Simulation summary

o-MgB12C2, electrons in the conduction band / HSE06 + SOC / thermoelectric power at room temperature and a carrier density of 1e+18 cm⁻³: -513 uV/K / thermoelectric power at room temperature and a carrier density of 1e+19 cm⁻³: -321 uV/K / thermoelectric power at room temperature and a carrier density of 1e+20 cm⁻³: -166 uV/K / thermoelectric power at room temperature and a carrier density of 1e+21 cm⁻³: -45 uV/K
rhombohedral Sb2Te3 (No. 166), p-type transport / HSE06 + SOC / thermoelectric power at room temperature and a carrier density of 1e+19 cm⁻³: 158 uV/K / thermoelectric power at room temperature and a carrier density of 1e+20 cm⁻³: 110 uV/K / thermoelectric power at room temperature and a carrier density of 1e+21 cm⁻³: 25 uV/K